Simulation summary

According to r²SCAN+U, MnFe3O5 (space group Cmcm) has an energy of a vacancy of O in a face of 2.74 eV.